First-principles data

When trigonal ZnHgCd2Te4 (P3m1, No. 156) is calculated with PBEsol, the min. optical phonon freq. at Γ (imag. as negative) is 20.08 cm-1, the κ_l,avg (300 K) is 2.111 W m⁻¹ K⁻¹, the phonon thermal conductivity κ_ph in the plane normal to c at room temperature is 2.299 W m⁻¹ K⁻¹, the lattice thermal conductivity κ_L along c at room temperature is 1.738 W m⁻¹ K⁻¹ and the isotropic average of the lattice thermal conductivity tensor at room temperature in the absence of isotopic disorder is 2.134 W m⁻¹ K⁻¹.
We ran r2SCAN on monoclinic Zn3Pd2Zr2 (C2/m, No. 12) and found that its nearest-neighbour Zn–Zn distance is 2.46 angstrom, its NN Pd–Zn separation is 2.57 angstrom and its NN Zr–Pd separation is 2.77 angstrom.
When tetragonal MgLaGeF (P4/nmm, No. 129) is calculated with r2SCAN, the G is 49.0 GPa, the E-modulus is 121 GPa, the Poisson's ratio (μ) is 0.23, the D_calc is 5.26 g/cm3, the inverse volume compressibility is 75.0 GPa and the elastic anisotropy index Aᵁ is 0.33.
When orthorhombic Au3PdCa (Cmcm, No. 63) is calculated with r2SCAN (remark: elastically unstable), the elastic modulus c11 is 170 GPa, the elastic modulus c12 is 90.7 GPa, the elastic modulus c13 is 53.6 GPa, the elastic modulus c22 is 170 GPa, the elastic modulus c23 is 79.5 GPa and the elastic modulus c33 is 129 GPa.
When β′-Mg9Si5 is calculated with r2SCAN, the per-axis rms displacement of Mg atoms from equilibrium at 298 K is 0.107 angstrom and the per-axis rms displacement of Si atoms from equilibrium at 298 K is 0.098 angstrom.
We ran r²SCAN+D4 on TaSiTe (P4/nmm) and found that its G is 33 GPa and its E-modulus is 82 GPa.
When trigonal SnTaHfC (P-3m1, No. 164) is calculated with r2SCAN, the main component V_zz of the EFG tensor at Hf is 10.5 ×10²¹ V/m², the Hf quadrupolar asymmetry parameter η_Q is 0.00, the Hf quadrupolar coupling constant C_Q (absolute value) is 853 MHz, the highest ν_NQR(Hf) is 183 MHz, the main component V_zz of the EFG tensor at Ta is 2.41 ×10²¹ V/m² and the Ta quadrupolar asymmetry parameter η_Q is 0.00.
We ran r²SCAN+rVV10 with HSE06 band edges on Cu2GeTe3(010) on InTaO4(110) (remark: this method failed a lab check: a barrier's change between two metals on one substrate) and found that its n-type barrier height is 2.03 eV and its p-type barrier height is 3.33 eV.
We ran r2SCAN on tetragonal InPt5Si (P4/mmm, No. 123) and found that its per-axis rms displacement of Pt atoms from equilibrium at 298 K is 0.073 angstrom, its per-axis rms displacement of In atoms from equilibrium at 298 K is 0.077 angstrom and its per-axis rms displacement of Si atoms from equilibrium at 298 K is 0.070 angstrom.
When neutral V_Zn in trigonal BaZn3B2O6F2 (P-3, No. 147) (site 2d at 1/3 2/3 0.29, Zn-rich) is calculated with r2SCAN, the formation energy is 6.2 eV.
When Rb2ZnGeSe4 (I-42m) (-3% biaxial strain in the (100) plane, other dimensions held) is calculated with r²SCAN+rVV10, the calculated smallest valence-to-conduction band gap at the same k-point is 2.379 eV.
When monoclinic NaK2Rb3Br6 (C2/m, No. 12) is calculated with r²SCAN+rVV10, the NN Na–Br separation is 3.09 angstrom, the NN K–Br separation is 3.25 angstrom and the NN Rb–Br separation is 3.35 angstrom.